Computed values

According to rVV10, K2EuGeSe5 (P2_1/c, monoclinic) has a cell volume of 1062 Å³ and a number of formula units Z of 4.
According to r²SCAN, NdIrSi (I4_1md, tetragonal) has a unit cell volume of 251.5 Å³ and a number of formula units Z of 4.
At the r2SCAN+U level, RbNiCrF6 (F-43m, cubic) shows a unit-cell volume of 496.4 Å³ and a number of formula units Z of 4.
According to SevenNet-l3i5 (machine-learned potential), Hf4Zn2Sn5 (P2/m) has a unit cell volume of 238.2 Å³ and a number of atoms in the cell of 11.
According to GFN1-xTB (tight binding), Ga3P2As (P3m1, trigonal) has a volume of the unit cell (Z = 1) of 137.8 Å³ and a volume per atom of 22.96 Å³.
According to r²SCAN, In3Al3P5Bi (Cm) has a volume of the conventional unit cell of 593.6 Å³ and a number of atoms in the cell of 24.
According to PBEsol, Ca2MgS3 (P-3m1) has a unit cell volume of 123.8 Å³ and a number of formula units Z of 1.
According to PBEsol, Tl3TaSe4 (I-43m) has a unit-cell volume of 476.6 Å³ and a number of atoms in the cell of 16.
According to r²SCAN, Li2PtH2 (Immm, orthorhombic) has a volume of the conventional unit cell of 98.40 Å³ and a number of atoms in the cell of 10.
At the vdW-DF3-opt2 level, Bi2HgTe4 (R-3m) shows a volume of the unit cell (hexagonal axes) of 684.6 Å³ and a number of formula units Z of 3.
According to r²SCAN, PbGeS3 (P2_1/c, monoclinic) has a unit-cell volume (Z = 4) of 520.2 Å³.
According to r2SCAN+rVV10, La4BiTe7 (P-42m, tetragonal) has a conventional cell volume (12 atoms) of 383.4 Å³.
According to PBEsol, PbNb2S6 (P-31m, trigonal) has a cell volume V (9 atoms) of 206.4 Å³ and a volume per atom of 22.93 Å³.
At the SCAN+rVV10 level, Ag2CdSiTe4 (I-42m, tetragonal) shows a unit cell volume (Z = 2) of 489.7 Å³.
At the r²SCAN level, Sr2ZrIrO6 (C2/m, monoclinic) shows a volume of the unit cell of 261.1 Å³, a number of atoms in the cell of 20 and a volume per atom of 13.06 Å³.
According to PBEsol, Fe3C (R-3c, rhombohedral) has a conventional cell volume (hexagonal axes, 24 atoms) of 229.4 Å³ and a volume per atom of 9.560 Å³.
According to r2SCAN+rVV10, Cs2SnI2Br4 (Imm2, orthorhombic) has a unit cell volume of 685.8 Å³ and a number of formula units Z of 2.
According to r²SCAN, CdGeP2 chalcopyrite has a unit cell volume (16 atoms) of 359.2 Å³ and a volume per atom of 22.45 Å³.
At the PBE+D3(BJ) level, TiAsCl (P3m1, trigonal) shows a volume of the unit cell (Z = 1) of 61.03 Å³.
According to PW91, Zn2SSe (P3m1) has a volume of the unit cell of 173.1 Å³, a number of formula units Z of 2 and a volume per atom of 21.63 Å³.
At the PET-MAD-S 1.6 (machine-learned potential) level, Hf3Zr3CN5 (P2/m) shows a cell volume (12 atoms) of 144.7 Å³.
At the PBE level, GaN (P-6m2) shows a volume of the conventional unit cell (2 atoms) of 20.64 Å³.
According to r²SCAN, MgCNi3 (Pm-3m) has a unit cell volume of 54.20 Å³, a number of formula units Z of 1 and a volume per atom of 10.84 Å³.
At the r²SCAN level, CaYSe2 (P4/mmm, tetragonal) shows a unit-cell volume (Z = 1) of 98.64 Å³ and a volume per atom of 24.66 Å³.